Calculated properties

When Ag1 P3 Se6 [C2, #5] is calculated with HSE06, the calculated least direct gap is 1.82 eV and the calculated band gap with spin-orbit coupling is 1.39 eV. When H8 Mg1 Sr3 [P63mc, #186] is calculated with HSE06, the calculated least direct gap is 4.43 eV and the calculated band gap with spin-orbit coupling is 3.99 eV. We ran GW (G0W0@r²SCAN) on O7 Ta1 Y3 [Cmcm, #63] and found that its calculated least direct gap is 5.88 eV, its quasiparticle weight at valence top is 0.77, its quasiparticle weight at conduction bottom is 0.81, its calculated band gap with spin-orbit coupling is 5.69 eV and its calculated least direct gap with spin-orbit coupling is 5.80 eV. We ran HSE06 on Br6 In2 K1 Sm1 [R3, #146] (remark: 4f levels left out) and found that its calculated least direct gap is 4.14 eV. When FeInMoO6 [P21] is calculated with HSE06, the calculated least direct gap is 3.04 eV and the density is 5.15 g/cm³. We ran r²SCAN+U on Fe1 Ge2 O7 Y1 [C2/m, #12] and found that its calculated least direct gap is 3.09 eV. We ran HSE06 on Cr1 Ir1 O4 [I41md, #109] and found that its calculated least direct gap is 0.89 eV. When Ge1 N2 Sr1 [P21/c, #14] is calculated with HSE06, the calculated least direct gap is 4.01 eV.